Simulation summary

Task: estimate the DFT (r2SCAN) result for Al2Ni8Sc3Zn3 (Pm-3m).
Answer: density 6.82 g/cm3, signed distance to the hull of all other phases (positive above) 43 meV atom⁻¹, cohesive energy 4.27 eV atom⁻¹ and DOS at the Fermi level 0.60 per eV per atom

Q: What does DFT (r2SCAN) give for Zr2MnPt3Si4 (P-4m2)?
A: The density is 9.78 g/cm3.